r2SCAN+U predicts that Cr<sub>2</sub>O(PO<sub>4</sub>) in C2/c has a volume of the unit cell of 347.8 Å³, a number of formula units Z of 4 and a volume per atom of 10.87 Å³.

optB86b-vdW gives Ba<sub>15</sub>O<sub>14</sub> in P-3m1 a volume of the conventional unit cell (Z = 1) of 641.2 Å³ and a volume per atom of 22.11 Å³.

DFT-PBEsol gives Tl<sub>2</sub>SeCl<sub>4</sub>Br<sub>2</sub> in I4/mmm a cell volume (18 atoms) of 487.9 Å³ and a volume per atom of 27.11 Å³.

DFT-PBEsol predicts that Pb2SSe in C2/m has a cell volume of 432.4 Å³ and a number of formula units Z of 4.

MACE-MPA-0 (machine-learned potential) gives ZrV<sub>2</sub>S<sub>4</sub> in Cm a unit cell volume of 243.8 Å³ and a number of formula units Z of 2.

DFT-PBE predicts that NaLiTa<sub>2</sub>O<sub>6</sub> in R3 has a cell volume (hexagonal axes, 30 atoms) of 350.6 Å³.

DFT-PBEsol gives TiIrSi<sub>2</sub> in P2<sub>1</sub>/m a unit-cell volume of 111.6 Å³ and a number of formula units Z of 2.

DFT-PBE predicts that Mo<sub>3</sub>InTe<sub>3</sub> in P6<sub>3</sub>/m has a unit cell volume (14 atoms) of 370.3 Å³.

DFT-PBE gives BaIr in P4/nmm a unit-cell volume (Z = 2) of 125.6 Å³ and a volume per atom of 31.41 Å³.

SevenNet-l3i5+D3(BJ) (machine-learned potential) gives TaNbSb<sub>2</sub> in Imm2 (remark: doubtful: it relaxed to a cell whose proportions differ from the given one's by over 8%) a unit cell volume (8 atoms) of 163.3 Å³.

DFT (LDA) gives HfPd<sub>2</sub>In in P4/mmm a volume of the conventional unit cell (4 atoms) of 68.98 Å³.

DFT-r2SCAN predicts that ZnSi2P3 in Imm2 has a unit cell volume of 224.2 Å³, a number of atoms in the cell of 12 and a volume per atom of 18.68 Å³.

DFT-r2SCAN gives La<sub>2</sub>GaAlO<sub>6</sub> in R-3 a unit cell volume (hexagonal axes) of 340.6 Å³, a number of formula units Z of 3 and a volume per atom of 11.35 Å³.

HSE03 predicts that Nb<sub>3</sub>Mn in Cmmm has a unit-cell volume of 128.5 Å³ and a number of atoms in the cell of 8.

DFT-PBEsol predicts that Zr<sub>3</sub>TaN in Pm-3m has a conventional cell volume of 88.10 Å³ and a number of formula units Z of 1.

DFT-PBEsol gives CdZnO<sub>2</sub> in Pmn2<sub>1</sub> a volume of the unit cell (8 atoms) of 109.3 Å³.

PET-MAD-S 1.6 (machine-learned potential) gives RuZn<sub>2</sub>Pd in Cmmm a unit-cell volume of 108.9 Å³ and a number of formula units Z of 2.

DFT-r2SCAN predicts that Mn<sub>3</sub>Pd in Immm has a unit-cell volume of 117.7 Å³ and a number of formula units Z of 2.

DFT-r2SCAN predicts that calcium silicon nitride in I-42d has a unit cell volume of 191.5 Å³, a number of formula units Z of 4 and a volume per atom of 11.97 Å³.

DFT-PBEsol gives Y<sub>2</sub>In<sub>2</sub>AlGa<sub>3</sub>O<sub>12</sub> in R3 a unit-cell volume (hexagonal axes) of 682.5 Å³, a number of atoms in the cell of 60 and a volume per atom of 11.38 Å³.

PBE+D3(BJ) predicts that Bi2SSeTe in R3m has a unit-cell volume (hexagonal axes) of 430.1 Å³, a number of formula units Z of 3 and a volume per atom of 28.68 Å³.

DFT-PBEsol gives PtCu<sub>3</sub> in Pm-3m a conventional cell volume of 49.13 Å³ and a number of atoms in the cell of 4.

DFT-r2SCAN predicts that Ba<sub>2</sub>Zn<sub>2</sub>B<sub>6</sub>O<sub>13</sub> in P-1 has a volume of the unit cell of 561.2 Å³ and a number of formula units Z of 2.

r2SCAN+rVV10 predicts that Cs<sub>2</sub>TlIn<sub>2</sub> in I4/mmm has a unit cell volume of 784.4 Å³ and a number of formula units Z of 4.

DFT-PBE gives Sn<sub>3</sub>C<sub>2</sub>Ge in I-4m2 a cell volume of 250.9 Å³ and a number of formula units Z of 2.

rev-vdW-DF2 gives Al<sub>2</sub>Si<sub>2</sub>TeSe in P2/m a conventional cell volume of 306.0 Å³ and a number of formula units Z of 2.

GFN1-xTB (tight binding) predicts that GaAl2As3 in P3m1 has a unit cell volume (6 atoms) of 134.6 Å³ and a volume per atom of 22.43 Å³.

DFT-r2SCAN gives Ba<sub>2</sub>ZrTiO<sub>6</sub> in P4/mmm a conventional cell volume of 138.5 Å³ and a number of formula units Z of 1.

MACE-MPA-0 (machine-learned potential) gives Ba<sub>3</sub>RhVO<sub>7</sub> in I4mm a volume of the conventional unit cell of 354.5 Å³ and a number of formula units Z of 2.

DFT-r2SCAN predicts that GaAl<sub>2</sub>BN<sub>4</sub> in P2<sub>1</sub> has a unit cell volume (80 atoms) of 806.4 Å³ and a volume per atom of 10.08 Å³.

DFT-r2SCAN predicts that Y2ScNi in Pnma has a unit cell volume (Z = 4) of 391.0 Å³.

DFT-r2SCAN gives Nb3Ni in Pm-3n a cell volume V (Z = 2) of 130.3 Å³.